Computed values

compound & space group & theory & remark & result \\
\hline
Nd₃MnBi₅ & P6₃/mcm & r2SCAN+rVV10 & 4f moments left out & total spin moment per formula unit 3.9 μB \\
MgFe3Cu2Al4 & P4/mmm & r2SCAN+rVV10 & - & M_tot per f.u. 0.00 μ_B \\
CaCr₂HfO₆ & R3 & r2SCAN+U & - & total magnetic moment 0.00 μB per formula unit \\
pyrite-type CdS₂ & - & r2SCAN meta-GGA & - & net moment per formula unit 0.00 μB \\
V₂Co₂O₃F₉ & C2 & PBE+U & another spin order may be lower & magnetic moment 7.01 μB per formula unit \\
Cs2KBa2W2O8(AsO4) & P-1 & r2SCAN0 & - & magnetic moment 0.00 μB per formula unit \\
DyTh3Pd12 & P4/mmm & r2SCAN meta-GGA & 4f moments left out & total magnetic moment 0.00 μB/formula unit \\
PtGa₂Br₈ & C2/m & r2SCAN+rVV10 & - & M_tot per f.u. 0.00 μ_B \\
CrNbS₂Se₂ & P2/m & vdW-DF & another spin order may be lower & magnetic moment 2.62 μB/formula unit \\
CaRu₃SnGe & P-6m2 & r2SCAN meta-GGA & another spin order may be lower & net magnetic moment 2.51 μB/formula unit \\
Li₂ScRhSi₂ & Pmn2₁ & GGA-PBEsol & - & total spin moment 0.00 μB/formula unit \\
MnZnGa₄O₈ & F-43m & HSE06 hybrid DFT & another spin order may be lower & magnetic moment per formula unit 5.00 μB \\
Ra₂ZrS₄ & I4/mmm & r2SCAN meta-GGA & - & total magnetic moment 0.00 μB per formula unit \\
GdAl₃O₆ & P6₃/m & GGA-PBE & - & net moment 0.00 μB/formula unit \\
Tl₂RaTe₄ & P4/nbm & r2SCAN meta-GGA & - & total spin moment per formula unit 0.00 μB \\
double perovskite NaLaMgWO₆ & C2/m & HSE06 hybrid DFT & - & magnetic moment 0.00 μB/formula unit \\
PuPt & R-3m & DFT-LDA & not the ground state & total magnetic moment 3.62 μB per formula unit \\
hexagonal ZrP & P63/mmc & r2SCAN meta-GGA & - & total spin moment 0.00 μB/formula unit \\
CeNiIn & P-62m & GGA-PBEsol & - & total magnetic moment per formula unit 0.00 μB \\
Sc₃Ge₂ & Cmme & r2SCAN meta-GGA & - & magnetic moment 0.00 μB per formula unit \\
Ti₄CuGa & Cmmm & r2SCAN meta-GGA & - & total spin moment per formula unit 0.00 μB \\
Li3MnN2 & I-42d & r2SCAN meta-GGA & - & total magnetic moment 0.00 μB/formula unit \\
Rb₄Nb₉O₁₆ & Cm & r2SCAN meta-GGA & - & total magnetic moment 0.00 μB per formula unit \\
CuAsSe & Pbcn & r2SCAN+rVV10 & - & total spin moment 0.00 μB/formula unit \\